Crystal	Symmetry	Theory	Result
GaAl3O6	R-3	r2SCAN with spin–orbit coupling	spin splitting ΔE_VB 0.00 meV; valence-band spin-splitting constant 0.00 eV Å; spin splitting of the conduction band 0.00 meV; conduction-band spin-splitting coefficient α 0.00 eV Å
C24H24N10O2Pd	P-1	r2SCAN with spin–orbit coupling	spin splitting ΔE_VB 0.00 meV; valence-band spin-splitting constant 0.00 eV Å; spin splitting of the conduction band 0.00 meV; conduction-band spin-splitting coefficient α 0.00 eV Å
C9H25NOPbSi2	P-1, no. 2	r2SCAN with spin–orbit coupling	spin splitting ΔE_VB 0.00 meV; valence-band spin-splitting constant 0.00 eV Å; spin splitting of the conduction band 0.00 meV; conduction-band spin-splitting coefficient α 0.00 eV Å
PtIn6Si2O9	Fm-3m	r2SCAN with spin–orbit coupling	spin splitting ΔE_VB 0.00 meV; valence-band spin-splitting constant 0.00 eV Å; spin splitting of the conduction band 0.00 meV; conduction-band spin-splitting coefficient α 0.00 eV Å
RbBiTe2	R-3m, no. 166	r2SCAN with spin–orbit coupling	spin splitting ΔE_VB 0.00 meV; valence-band spin-splitting constant 0.00 eV Å; spin splitting of the conduction band 0.00 meV; conduction-band spin-splitting coefficient α 0.00 eV Å
Rb2YNpO6	Fm-3m, no. 225	r2SCAN with spin–orbit coupling	spin splitting ΔE_VB 0.00 meV; valence-band spin-splitting constant 0.00 eV Å; spin splitting of the conduction band 0.00 meV; conduction-band spin-splitting coefficient α 0.00 eV Å
Rb2TaNbO6	Fm-3m, no. 225	r2SCAN with spin–orbit coupling	spin splitting ΔE_VB 0.00 meV; valence-band spin-splitting constant 0.00 eV Å; spin-orbit split-off energy of the conduction band 0.24 eV; spin splitting of the conduction band 0.00 meV; conduction-band spin-splitting coefficient α 0.00 eV Å
Cs2NaAlBr6	P-3m1, no. 164	r2SCAN with spin–orbit coupling	spin splitting ΔE_VB 0.00 meV; valence-band spin-splitting constant 0.00 eV Å; spin splitting of the conduction band 0.00 meV; conduction-band spin-splitting coefficient α 0.00 eV Å
CsAg3SeS	P3m1, no. 156	r2SCAN with spin–orbit coupling	spin splitting ΔE_VB 0.00 meV; spin splitting of the conduction band 0.00 meV
CuNb3O8	P2_1/c, no. 14	r2SCAN with spin–orbit coupling	spin splitting ΔE_VB 0.00 meV; valence-band spin-splitting constant 0.00 eV Å; spin splitting of the conduction band 0.00 meV; conduction-band spin-splitting coefficient α 0.00 eV Å
C2H8ONI	P-1	r2SCAN with spin–orbit coupling	spin splitting ΔE_VB 0.00 meV; valence-band spin-splitting constant 0.00 eV Å; spin splitting of the conduction band 0.00 meV; conduction-band spin-splitting coefficient α 0.00 eV Å
Sr2CeThP4	P2/m	r2SCAN with spin–orbit coupling	spin splitting ΔE_VB 0.00 meV; valence-band spin-splitting constant 0.00 eV Å; spin splitting of the conduction band 0.00 meV; conduction-band spin-splitting coefficient α 0.00 eV Å